Computed values

At the r2SCAN+rVV10 level, TaMn₂Se₆ (C2/m, no. 12) shows a calculated single-layer band gap of 0.00 eV.

According to r2SCAN, Pt₃IrHf₄ (Pmm2, no. 25) has an absorption cross section per unit volume of a small sphere in water from 400 to 700 nm of 15 μm²/μm³ and an absorption cross section per unit volume of a small sphere in water from 700 to 1350 nm of 5.8 μm²/μm³.

At the r2SCAN level, Au₂ZrMg₃ (Pmc2₁, no. 26) shows a plasma energy ħω_p of 3.46 eV, an RMS Fermi velocity of 4.10 ×10⁵ m/s, a ρ_0λ product of 18.2 ×10⁻¹⁶ Ω m², an ω_p,min of 3.01 eV, a maximum plasma frequency of 4.23 eV and a resistivity–mean free path product along the best axis of 13.4 ×10⁻¹⁶ Ω m².

According to r2SCAN+rVV10, Bi₂PtPdSr (P2₁/m, no. 11) has a ρ × λ (worst axis) of 34.2 ×10⁻¹⁶ Ω m².

At the HLE16 level, NbAg₃SeTe₃ (Ima2, no. 46) (ordered, space group Cm, 42% unlike pairs) (remark: doubtful) shows a conduction-band effective mass of 2.89 m_e.

According to r2SCAN+rVV10, TaTi₂Se₆ (C2/m, no. 12) has a 44 component of the elastic stiffness tensor in Voigt notation of 31.6 GPa, a 55 component of the elastic stiffness tensor in Voigt notation of 35.0 GPa, a 66 component of the elastic stiffness tensor in Voigt notation of 23.0 GPa, a 15 component of the elastic stiffness tensor in Voigt notation of 13.2 GPa, a 25 component of the elastic stiffness tensor in Voigt notation of 8.7 GPa and a 35 component of the elastic stiffness tensor in Voigt notation of 27.6 GPa.

According to r2SCAN, CsOH (Pnma) has a 11 component of the elastic stiffness tensor in Voigt notation of 31.3 GPa, a 12 component of the elastic stiffness tensor in Voigt notation of 16.7 GPa, a 13 component of the elastic stiffness tensor in Voigt notation of 16.5 GPa, a 22 component of the elastic stiffness tensor in Voigt notation of 39.7 GPa, a 23 component of the elastic stiffness tensor in Voigt notation of 11.0 GPa and a 33 component of the elastic stiffness tensor in Voigt notation of 35.7 GPa.

According to r2SCAN+U, Fe₇H₄P₆O₂₄ (P-1, no. 2) has a logarithmic derivative of the magnetic moment with respect to volume of 0.03 and a bulk modulus B of 94.2 GPa.